Computed values

When Y2ZrN3 (space group P-3m1) is calculated with r²SCAN, the minimum ħω_p over polarizations is 3.57 eV, the ratio of the two largest principal plasma energies (smaller/larger) is 1, the solar absorptance of a flat surface is 46 %, the T_vis (daylight, 200 nm thick film) is 25 %, the plasmonic quality factor −ε_1/ε_2 at 555 nm is 0.00 and the R(555 nm) is 4 %. When In3SeS3 (space group R3m) (wavelength: 555, thickness: 200) is calculated with GGA-PBEsol, the minimum ħω_p over polarizations is 1.20 eV, the ratio of the two largest principal plasma energies (smaller/larger) is 1, the R(555 nm) is 28 %, the plasmonic quality factor −ε_1/ε_2 at 555 nm is 0.00, the CIELAB L* is 59 and the a* is -3.